| Formula | Symmetry | System | Method | Remark | Surface energy [J/m2] |
|---|---|---|---|---|---|
| Fe2Si2Zr | I4/mmm | (103) slab | r2SCAN | - | 1.78 |
| F3Ir | R-3c | (10-10) slab, thickness t = 4.3 Å | r2SCAN+rVV10 | doubtful: it includes the strain energy of another functional's geometry | 1.26 |
| Co4LuZr | F-43m | (110) slab, spin polarization neglected | PBEsol | - | 2.48 |
| Nb13Pd3 | Amm2 | (011) slab | r2SCAN | - | 2.11 |